r2SCAN+rVV10 predicts that K4SrCl6 in R-3c has an average Bader charge of K of 0.87 e, an average Bader charge of Sr of 1.57 e and an average Bader charge of Cl of -0.84 e.
r²SCAN gives Mg6NiSn in #101 an average Bader charge of Mg of 1.21 e, an average Bader charge of Ni of -4.46 e and an average Bader charge of Sn of -2.81 e.
r²SCAN gives LaCu2In2 in #139 an average Bader charge of La of 1.55 e, an average Bader charge of Cu of -0.63 e and an average Bader charge of In of -0.15 e.
r2SCAN+rVV10 gives FrIBr2 in #166 an average Bader charge of Fr of 0.87 e, an average Bader charge of I of 0.15 e and an average Bader charge of Br of -0.51 e.
r2SCAN+rVV10 predicts that BaZnBi2 in #139 has an average Bader charge of Ba of 1.25 e, an average Bader charge of Zn of 0.22 e and an average Bader charge of Bi of -0.73 e.
r²SCAN predicts that BaLa2Ag3 in #123 has an average Bader charge of Ba of 1.11 e, an average Bader charge of La of 1.34 e and an average Bader charge of Ag of -1.26 e.
r2SCAN+rVV10 gives ZnBeTe2 in Pmn21 an average Bader charge of Zn of 0.58 e, an average Bader charge of Be of 1.55 e and an average Bader charge of Te of -1.06 e.
r2SCAN+rVV10 predicts that Tl2MnUTe4 in P2/m has an average Bader charge of Tl of 0.47 e, an average Bader charge of Mn of 1.03 e, an average Bader charge of U of 1.71 e and an average Bader charge of Te of -0.92 e.
r²SCAN predicts that Sc4Rh2PdSn in R-3m has an average Bader charge of Sc of 1.55 e, an average Bader charge of Rh of -1.73 e, an average Bader charge of Pd of -1.53 e and an average Bader charge of Sn of -1.21 e.
r²SCAN predicts that Zr2Ti2SbAs in I4mm has an average Bader charge of Zr of 1.20 e, an average Bader charge of Ti of 0.72 e, an average Bader charge of Sb of -1.88 e and an average Bader charge of As of -1.95 e.
r²SCAN gives DyRh2Ge2 in #139 an average Bader charge of Dy of 1.68 e, an average Bader charge of Rh of -0.68 e and an average Bader charge of Ge of -0.16 e.
r²SCAN gives Mg2Pt5In in #55 an average Bader charge of Mg of 1.65 e, an average Bader charge of Pt of -0.81 e and an average Bader charge of In of 0.75 e.
r²SCAN predicts that RbSc3F10 in #51 has an average Bader charge of Rb of 0.93 e, an average Bader charge of Sc of 2.28 e and an average Bader charge of F of -0.78 e.
r2SCAN+rVV10 gives Au4Br3Cl in Cmm2 an average Bader charge of Au of 0.24 e, an average Bader charge of Br of -0.20 e and an average Bader charge of Cl of -0.35 e.
r²SCAN predicts that RaBi2Nb2O9 in #42 has an average Bader charge of Ra of 1.62 e, an average Bader charge of Bi of 1.97 e, an average Bader charge of Nb of 2.82 e and an average Bader charge of O of -1.25 e.
r²SCAN gives Ta2Au in P42/mnm an average Bader charge of Ta of 0.74 e and an average Bader charge of Au of -1.47 e.
r²SCAN gives Sc2Bi in #129 an average Bader charge of Sc of 1.01 e and an average Bader charge of Bi of -2.01 e.
r2SCAN+U gives K2MnPO3F4 in #14 an average Bader charge of K of 0.91 e, an average Bader charge of Mn of 2.01 e, an average Bader charge of P of 3.88 e, an average Bader charge of O of -1.52 e and an average Bader charge of F of -0.79 e.
r2SCAN+rVV10 predicts that C10H15CuN3O4 in #2 has an average Bader charge of N of -1.29 e, an average Bader charge of H of 0.09 e, an average Bader charge of Cu of 1.19 e, an average Bader charge of C of 0.63 e and an average Bader charge of O of -1.22 e.
r²SCAN gives Sc12ZrAl3 in P4/mmm an average Bader charge of Sc of 0.83 e, an average Bader charge of Zr of -2.43 e and an average Bader charge of Al of -2.33 e.
r²SCAN gives AgZnPO4 in #14 an average Bader charge of Ag of 0.71 e, an average Bader charge of Zn of 1.41 e, an average Bader charge of P of 3.87 e and an average Bader charge of O of -1.50 e.
r²SCAN gives ordered Hf0.5Ti1.5Ru in #123 an average Bader charge of Hf of -0.24 e, an average Bader charge of Ti of 1.14 e and an average Bader charge of Ru of -1.59 e.
r²SCAN predicts that ScNiB4 in #55 has an average Bader charge of Sc of 1.69 e, an average Bader charge of Ni of 0.24 e and an average Bader charge of B of -0.48 e.
r²SCAN gives (O2)Zn2F5 in #65 an average Bader charge of Zn of 1.57 e, an average Bader charge of O of 0.22 e and an average Bader charge of F of -0.72 e.